tetragonal ZnPbS2 in P4/mmm, No. 123 by RPA@r2SCAN → alloy formation enthalpy from the Fm-3m parent compounds PbS and ZnS 235.0 meV/atom